PdCu3Ga3 (P63/m) was studied in r2SCAN, where its number of 4d electrons per palladium atom in filled states equals 9.3, its barycentre of the filled part of the Pd 4d band referenced to the Fermi energy equals -3.85 eV, its number of 3d electrons per copper atom in filled states equals 9.7, its barycentre of the filled part of the Cu 3d band referenced to the Fermi energy equals -3.38 eV, its number of 4s electrons per gallium atom in filled states equals 1.1 and its barycentre of the filled part of the Ga 4s band referenced to the Fermi energy equals -7.00 eV. C₂H₁₂N₂O₇P₂ (#2) was studied in r²SCAN+rVV10, where its number of 2p electrons per carbon atom in filled states equals 2.9, its centre of gravity of the occupied C 2p states with respect to the top of the valence band equals -4.37 eV, its number of 1s electrons per hydrogen atom in filled states equals 0.5, its centre of gravity of the occupied H 1s states with respect to the top of the valence band equals -5.71 eV, its number of 3p electrons per phosphorus atom in filled states equals 1.1 and its centre of gravity of the occupied P 3p states with respect to the top of the valence band equals -5.00 eV. Sr₃Ni₂Sb₄ (#12) was studied in r²SCAN+rVV10, where its number of 3d electrons per nickel atom in filled states equals 9.1, its barycentre of the filled part of the Ni 3d band referenced to the Fermi energy equals -1.55 eV, its number of 5s electrons per antimony atom in filled states equals 1.7, its barycentre of the filled part of the Sb 5s band referenced to the Fermi energy equals -9.77 eV, its number of 5p electrons per antimony atom in filled states equals 4.1 and its barycentre of the filled part of the Sb 5p band referenced to the Fermi energy equals -3.06 eV. Within r2SCAN, LaMg₂GeSi (#107) is found to have a number of 4p electrons per germanium atom in filled states of 3.6, a barycentre of the filled part of the Ge 4p band referenced to the Fermi energy of -2.65 eV, a number of 3p electrons per silicon atom in filled states of 3.5 and a barycentre of the filled part of the Si 3p band referenced to the Fermi energy of -2.64 eV.